Ba2Ag2PbBi2Mg2Te6 (R-3m) / r2SCAN+rVV10 / unit-cell volume (hexagonal axes) 1531 Å³ / number of formula units Z 3
ZnSnO3 (No. 140) / r2SCAN meta-GGA / unit-cell volume (Z = 4) 235.2 Å³
AgCu (P4/mmm) / PET-OMAD-S (machine-learned potential) / unit-cell volume 28.04 Å³ / number of atoms in the cell 2
CsCl-type HfRh / r2SCAN0 / unit-cell volume (Z = 1) 34.82 Å³ / volume per atom 17.41 Å³
InGaPAs (No. 115) / DFT-LDA / unit-cell volume 187.9 Å³ / number of atoms in the cell 8 / volume per atom 23.48 Å³
Sc3RhAl3Si2 (P-62m) / MACE-MPA-0 (machine-learned potential) / unit-cell volume (9 atoms) 153.3 Å³
Mn12Ge11O32(CO4) (P1) / HSE06 hybrid DFT / unit-cell volume (Z = 1) 709.2 Å³
ZrIrSi (P-62m) / r2SCAN meta-GGA / unit-cell volume 143.9 Å³ / number of atoms in the cell 9
NaLiP2F12 (R-3m) / SevenNet-0 (machine-learned potential) / unit-cell volume (hexagonal axes) 662.4 Å³ / number of formula units Z 3 / volume per atom 13.80 Å³
Sr2NiGa5Si (No. 63) / r2SCAN meta-GGA / unit-cell volume (Z = 4) 724.7 Å³
GdGa2 (No. 191) / r2SCAN meta-GGA / unit-cell volume (Z = 1) 63.79 Å³
TaO2 (No. 14) / r2SCAN+rVV10 / unit-cell volume 139.0 Å³ / number of formula units Z 4
K3MoCr2H12 (No. 12) / r2SCAN meta-GGA / unit-cell volume (36 atoms) 439.6 Å³
Cs2AsP2 (C2/m) / AM05 / unit-cell volume (20 atoms) 754.8 Å³
C22H4O2F8 (P-1) / HSE06+D3 / unit-cell volume (Z = 1) 395.3 Å³
Ba3YInSb4 (No. 5) / r2SCAN meta-GGA / unit-cell volume (36 atoms) 1457 Å³
Ag3Al2C (No. 194) / r2SCAN meta-GGA / unit-cell volume 176.9 Å³ / number of atoms in the cell 12
MgTiCl6 (P3) / r2SCAN meta-GGA / unit-cell volume (Z = 3) 570.1 Å³
Ti4TaAl5 (P2/m) / r2SCAN+SOC / unit-cell volume 161.4 Å³ / number of formula units Z 1
HoPd2Si (No. 62) / r2SCAN meta-GGA / unit-cell volume 276.5 Å³ / number of atoms in the cell 16 / volume per atom 17.28 Å³
Sr3Ir8Ge7Si (No. 38) / r2SCAN meta-GGA / unit-cell volume 707.2 Å³ / number of atoms in the cell 38 / volume per atom 18.61 Å³
RhCuSn (P63/mmc) / r2SCAN meta-GGA / unit-cell volume 90.96 Å³ / number of atoms in the cell 6 / volume per atom 15.16 Å³
NaCl-type SrO / r2SCAN+rVV10 / unit-cell volume 135.8 Å³ / number of formula units Z 4
B11 TiAg (P4/nmm) / r2SCAN+D4 / unit-cell volume 67.88 Å³ / number of atoms in the cell 4 / volume per atom 16.97 Å³